{"formula": "ZrNbWO₆(AsO₄)", "sg": "P4₂, no. 77", "case": "start: r²SCAN, carriers: holes", "xc": "G₀W₀@r²SCAN, with spin-orbit coupling where it matters, at 300 K", "hole DOS effective mass (G0W0) [m_e]": 5.91}